HSE06 predicts that MgTi3Se6 (P21/m) has a sizes of the largest moments within atomic spheres (Ti) of 0.84 μB.
HSE06 predicts that Mg30NbVO32 (P4/mmm) has a sizes of the largest moments within atomic spheres (V) of 2.23 μB and a sizes of the largest moments within atomic spheres (Nb) of 1.44 μB.
HSE06 predicts that SrBi2FeO6 (R3) has a sizes of the largest moments within atomic spheres (Fe) of 4.01 μB and a sizes of the largest moments within atomic spheres (Bi) of 0.11 μB.
HSE06 gives CuCo2O4 (Imma) a sizes of the largest moments within atomic spheres (Co) of 2.55 μB, a sizes of the largest moments within atomic spheres (Cu) of 1.08 μB and a sizes of the largest moments within atomic spheres (O) of 0.33 μB.
HSE06 gives Na2CoGa2O6 (C2/m) a sizes of the largest moments within atomic spheres (Co) of 1.07 μB.
HSE06 gives K3LiHg2F9 (P-3m1) a sizes of the largest moments within atomic spheres (Hg) of 0.17 μB and a sizes of the largest moments within atomic spheres (F) of 0.12 μB.
HSE06 predicts that Ca2Cr2O7 (C2/m) has a sizes of the largest moments within atomic spheres (Cr) of 0.78 μB.
HSE06 gives Na2Ni(PO4)F (P21/c) a sizes of the largest moments within atomic spheres (Ni) of 1.75 μB.
HSE06 predicts that C7H10CuO10 (P-1) has a sizes of the largest moments within atomic spheres (Cu) of 0.80 μB.
HSE06 predicts that PaZrMoO6 (P-31c) has a sizes of the largest moments within atomic spheres (Mo) of 1.84 μB.
HSE06 gives Ca3Cu2O4Cl2 (I4/mmm) a sizes of the largest moments within atomic spheres (Cu) of 0.66 μB.
HSE06 gives Ce2PrTbN4 (P2/m) (remark: 4f moments left out) a sizes of the largest moments within atomic spheres (Ce) of 0.88 μB.
HSE06 gives Tl6In3Br14 (P3) a sizes of the largest moments within atomic spheres (In) of 0.33 μB.
HSE06 gives TlLa2NiO6 (P21/c) a sizes of the largest moments within atomic spheres (Ni) of 0.96 μB.
HSE06 predicts that Ba2MnGe2O7 (P-421m) has a sizes of the largest moments within atomic spheres (Mn) of 4.08 μB.
HSE06 predicts that Cs2Ag2MnCl6 (C2/m) has a sizes of the largest moments within atomic spheres (Mn) of 4.48 μB.
HSE06 predicts that Rb2CrSnF6 (C2/m) has a sizes of the largest moments within atomic spheres (Cr) of 3.14 μB.
HSE06 gives Sr3Co2O7 (I4/mmm) a sizes of the largest moments within atomic spheres (Co) of 2.60 μB and a sizes of the largest moments within atomic spheres (O) of 0.20 μB.
HSE06 gives FeC6O4Cl2·3H2O (C2/c) a sizes of the largest moments within atomic spheres (Fe) of 3.52 μB.
Experimentally, K5V3F14 (chiolite type, P4/mnc) has an ordered moment of 0.8 μB (single crystal, for V, 4.2 K, V(1) site, approximate, antiparallel to V(2), neutron diffraction). HSE06 predicts that K5V3F14 (Cccm) has a sizes of the largest moments within atomic spheres (V) of 1.55 μB.
HSE06 gives Ra2MnZrO6 (Fm-3m) a sizes of the largest moments within atomic spheres (Mn) of 2.72 μB.
HSE06 gives CsMg4Mn6O15 (Im-3m) a sizes of the largest moments within atomic spheres (Mn) of 3.09 μB.
HSE06 gives CsCuScF6 (Imma) a sizes of the largest moments within atomic spheres (Cu) of 0.83 μB.
HSE06 predicts that W2O5 (Cmmm) has a sizes of the largest moments within atomic spheres (W) of 0.31 μB and a sizes of the largest moments within atomic spheres (O) of 0.10 μB.